1. Hf2Pt2S3Se5 (P3m1), -2% uniaxial strain parallel to [1-100]: r²SCAN+D3(BJ) E_strain 3.921 meV atom⁻¹, σ (uniaxial, tension positive) -2.735 GPa
2. Sc3CoRh2Pt6 (C2/m), -1.2% biaxial strain in the (001) plane: PET-OMat-S (machine-learned potential) E_strain 5.432 meV atom⁻¹, mean biaxial stress (tension positive) -4.815 GPa
3. BaPb3S4 (Cmmm), +1.6% uniaxial strain along [010], other dimensions held: PET-MAD-S 1.6 (machine-learned potential) E_strain 2.539 meV atom⁻¹, σ (uniaxial, tension positive) 1.753 GPa
4. Sr2TeI2 (P-3m1), under biaxial strain of +2% in the (0001) plane: LDA E_strain 3.087 meV atom⁻¹, mean biaxial stress (tension positive) 0.667 GPa
5. Ba2Au4Zn3Ga (P-4m2), under biaxial strain of +3% in the (001) plane: MACE-MPA-0 (machine-learned potential) E_strain 6.145 meV atom⁻¹, mean biaxial stress (tension positive) 1.433 GPa
6. Pd2SeS3 (P21), under biaxial strain of -1.6% in the (001) plane: r²SCAN+rVV10 E_strain 5.304 meV atom⁻¹, mean biaxial stress (tension positive) -2.781 GPa
7. WHfS2Te2 (P-3m1), under biaxial strain of -1% in the (0001) plane: rev-vdW-DF2 (remark: doubtful) E_strain 2.995 meV atom⁻¹
8. rutile MgF2 (P42/mnm), under biaxial strain of +1% in the (110) plane: TM E_strain 1.136 meV atom⁻¹, mean biaxial stress (tension positive) 2.579 GPa
9. delta-Ni2Si, under biaxial strain of -1.5% in the (100) plane: PET-MAD-S 1.6 (machine-learned potential) E_strain 5.308 meV atom⁻¹, mean biaxial stress (tension positive) -5.388 GPa
10. Ca2AuO2Cl (R-3m), +2% biaxial strain parallel to (0001), zero out-of-plane strain: PBEsol E_strain 6.289 meV atom⁻¹, mean biaxial stress (tension positive) 2.847 GPa
11. Cs2Cu2Cl2IBr (Amm2), +1.5% uniaxial strain parallel to [001]: optPBE-vdW E_strain 0.280 meV atom⁻¹, σ (uniaxial, tension positive) 0.219 GPa
12. KLa2NbO6 (C2/m), under biaxial strain of -1.5% in the (010) plane: r2SCAN E_strain 4.761 meV atom⁻¹, mean biaxial stress (tension positive) -3.310 GPa
13. NaLa2TaO6 (P21/c), -2.4% biaxial strain parallel to (010), zero out-of-plane strain: r²SCAN+SOC E_strain 13.56 meV atom⁻¹, mean biaxial stress (tension positive) -6.993 GPa
14. Ag12In3Bi (Im-3m), -1.2% uniaxial strain parallel to [001]: PBEsol E_strain 0.308 meV atom⁻¹, σ (uniaxial, tension positive) -0.278 GPa
15. B20 CoSi (P213), +1.5% uniaxial strain parallel to [111]: MACE-MPA-0 (machine-learned potential) E_strain 2.528 meV atom⁻¹, σ (uniaxial, tension positive) 4.967 GPa
16. CdZnSe2 (R3m), under biaxial strain of -2% in the (0001) plane: vdW-DF2 E_strain 6.248 meV atom⁻¹, mean biaxial stress (tension positive) -1.803 GPa